Calculated properties

At the MACE-MPA-0 (machine-learned potential) level, PdRb<sub>2</sub>Se<sub>2</sub> (Immm) shows a conventional cell volume of 306.1 Å³ and a number of atoms in the cell of 10.

According to SevenNet-l3i5 (machine-learned potential), HfPtNi2Si4 (Pm) (remark: doubtful: it relaxed to a cell whose proportions differ from the given one's by over 8%) has a unit cell volume of 114.2 Å³, a number of atoms in the cell of 8 and a volume per atom of 14.28 Å³.

According to r2SCAN+D3(BJ), AuAlS2 (P42/m) has a cell volume (8 atoms) of 198.7 Å³ and a volume per atom of 24.83 Å³.

According to AM05, cesium lithium chromate (F-43m) has a cell volume V (28 atoms) of 537.6 Å³ and a volume per atom of 19.20 Å³.

At the SevenNet-0 (machine-learned potential) level, BaSiAs<sub>2</sub>O<sub>8</sub> (C2/m) shows a unit cell volume (24 atoms) of 336.6 Å³ and a volume per atom of 14.02 Å³.

At the PET-MAD-S 1.6+D3(BJ) (machine-learned potential) level, C6F6 (P21/c) (remark: doubtful: it relaxed to a cell whose proportions differ from the given one's by over 8%) shows a cell volume of 289.7 Å³ and a number of formula units Z of 2.

According to SevenNet-0 (machine-learned potential), BiYPb<sub>2</sub>O<sub>6</sub> (P4/mmm) has a unit-cell volume of 163.8 Å³ and a number of atoms in the cell of 10.

At the SevenNet-l3i5+D3(BJ) (machine-learned potential) level, copper zinc tin sulfide (I-42m) shows a volume of the conventional unit cell (16 atoms) of 312.3 Å³.

According to r2SCAN, BaAg4Sb2 (P42/mnm) has a volume of the conventional unit cell of 340.0 Å³, a number of formula units Z of 2 and a volume per atom of 24.29 Å³.

At the r2SCAN+rVV10 level, Te3O5F2 (P21) shows a unit cell volume (Z = 2) of 309.2 Å³.

According to r2SCAN, MgB<sub>2</sub>C<sub>2</sub> (Cmce) has a cell volume (80 atoms) of 760.8 Å³ and a volume per atom of 9.510 Å³.

According to r2SCAN+rVV10, Pb<sub>2</sub>Si<sub>3</sub> (R-3m) has a conventional cell volume (hexagonal axes, Z = 6) of 820.6 Å³.